Computed values

Q: What does HSE06 + spin-orbit coupling give for n-type carriers in orthorhombic K$_2$Se$_3$ (potassium triselenide) (Cmc2$_1$)?
A: The absolute Seebeck coefficient S(T = 900 K) at doping level N = 1e+18 cm⁻³ is -613 μV K⁻¹, the absolute Seebeck coefficient S(T = 900 K) at doping level N = 1e+19 cm⁻³ is -416 μV K⁻¹, the absolute Seebeck coefficient S(T = 900 K) at doping level N = 1e+20 cm⁻³ is -222 μV K⁻¹ and the absolute Seebeck coefficient S(T = 900 K) at doping level N = 1e+21 cm⁻³ is -56 μV K⁻¹.

Task: estimate the HSE result for the O$_{\mathrm{Cl}}$ defect in cubic Cs$_2$GeCl$_6$ (cesium hexachlorogermanate) (Fm-3m).
Answer: (+/0) defect level above the top of the valence band 1.82 eV, (+/0) defect level below the bottom of the conduction band 1.64 eV, (0/-) defect level above the top of the valence band 2.50 eV and (0/-) defect level below the bottom of the conduction band 0.97 eV

Task: estimate the HSE result for fergusonite yttrium niobate.
Answer: effective mass of electrons 1.28 m₀

Q: What does r²SCAN give for tetragonal LaYB$_{12}$ (P4/mmm)?
A: The C11 is 489 GPa, the C12 is 25.9 GPa, the C13 is 25.4 GPa, the C33 is 489 GPa, the C44 is 64.0 GPa and the C66 is 70.2 GPa.

Task: estimate the r²SCAN result for rhombohedral MgSnO$_3$ (magnesium metastannate) (R3c).
Answer: heat of formation -2.31 eV atom⁻¹

Q: What does r2SCAN+rVV10 give for Cs2NpI5Br (I4mm)?
A: The net spin moment is 0.00 μB per atom.

Q: What does r2SCAN shifted to the HSE06 gap give for orthorhombic Ba$_2$CdF$_6$ (Immm)?
A: The refractive index n$_a$ at 589 nm is 1.54, the refractive index along the b axis at 589 nm is 1.55 and the n$_c$(589 nm) is 1.55.

Q: What does WC give for trigonal PbSi$_2$CGe$_2$ (P3m1)?
A: The atomic volume is 20.7 Å³ per atom.

Q: What does r²SCAN give for rhombohedral Mn$_4$Co$_{11}$Ge$_5$ (R-3m)?
A: The partial DOS of Mn 3d states at E$_F$ per eV and Mn atom is 0.28, the partial DOS of Co 3d states at E$_F$ per eV and Co atom is 0.43, the partial DOS of Ge 4s states at E$_F$ per eV and Ge atom is 0.030 and the partial DOS of Ge 4p states at E$_F$ per eV and Ge atom is 0.18.

Q: What does r²SCAN give for Cs2Hg3S4 (Ibam)?
A: The heat of formation is -0.72 eV atom⁻¹.

Q: What does HSE give for monoclinic V$_4$O$_9$ (C2/m)?
A: The maximum absolute site-projected moment within V spheres is 0.70 Bohr magnetons and the maximum absolute site-projected moment within O spheres is 0.12 Bohr magnetons.

Task: estimate the GGA-PBEsol result for orthorhombic Sc$_2$S$_2$Te (Immm).
Answer: bulk modulus K 54 GPa

Q: What does r2SCAN+rVV10 with HSE06 band edges give for the orthorhombic SnS(100)/cubic SiGe(110) heterojunction?
A: The VBO (SnS relative to SiGe) is -0.49 eV.

Q: What does PET-OMAD-S (machine-learned potential) give for hexagonal LaSH (P-6m2)?
A: The heat of formation is -1.47 eV atom⁻¹.

Task: estimate the r²SCAN result for monoclinic Ti$_6$Ni$_5$Zn (C2/m).
Answer: minimum titanium–nickel bond distance d$_{min}$ 2.49 Å and minimum titanium–zinc bond distance d$_{min}$ 2.67 Å

Q: What does GGA-PBEsol give for hexagonal BaBi (P-62m)?
A: The second-order elastic constant C$_{44}$ is 18.64 GPa, the Poisson's ratio (Voigt–Reuss–Hill average) is 0.301, the longitudinal sound velocity v$_l$ (polycrystalline) is 2.647 km s⁻¹, the v$_t$ (polycrystal) is 1.412 km s⁻¹ and the Debye temperature Θ$_D$ from the average sound velocity is 133.1 K.